At the r2SCAN meta-GGA level, NbVW4Mo2 (P-4m2) shows a volume-normalized absorption cross section of a small nanosphere in water (400–700 nm) of 11 μm²/μm³ and a volume-normalized absorption cross section of a small nanosphere in water (700–1350 nm) of 4.1 μm²/μm³.